{"formula": "tetragonal Al2Sr3O6", "sg": "I4/mmm, No. 139", "xc": "PBEsol+D3(BJ)", "effective mass of electrons [mₑ]": 0.54}
{"formula": "orthorhombic NbLu3O7", "sg": "Pnma, No. 62", "xc": "mBEEF", "remark": "doubtful", "effective mass of electrons [mₑ]": 2.35}
{"formula": "C12H16B2Mg", "sg": "P21/c", "xc": "r2SCAN+rVV10", "effective mass of electrons [mₑ]": 5.40}
{"formula": "monoclinic BeP2", "sg": "P2_1/c, No. 14", "xc": "r2SCAN", "effective mass of electrons [mₑ]": 0.51}
{"formula": "tetragonal TiAg4Te4", "sg": "I-42m, No. 121", "xc": "r2SCAN+rVV10", "effective mass of electrons [mₑ]": 1.60}
{"formula": "tetragonal ordered KAl0.5Ga0.5Se2", "sg": "I-4, No. 82", "xc": "PBEsol+SOC", "effective mass of electrons [mₑ]": 0.26}
{"formula": "triclinic V3LiO6", "sg": "P1, No. 1", "xc": "r2SCAN+U", "effective mass of electrons [mₑ]": 7.70}
{"formula": "tetragonal ordered Sn0.625Ge0.375O", "sg": "P4mm, No. 99", "case": "biaxial ε_∥ = +1.5%, (001) plane", "xc": "LDA", "effective mass of electrons [mₑ]": 0.25}
{"formula": "K7O2Br3", "sg": "I4/mmm", "xc": "r2SCAN+rVV10", "effective mass of electrons [mₑ]": 0.42}
{"formula": "tetragonal Bi3O4Cl", "sg": "P4/mmm, No. 123", "xc": "r2SCAN", "effective mass of electrons [mₑ]": 0.32}
{"formula": "monoclinic C3H9ClSi", "sg": "P2_1/m, No. 11", "xc": "rVV10", "effective mass of electrons [mₑ]": 0.53}
{"formula": "orthorhombic Cu2SiSSe2", "sg": "Cmc2_1, No. 36", "xc": "r2SCAN", "effective mass of electrons [mₑ]": 0.18}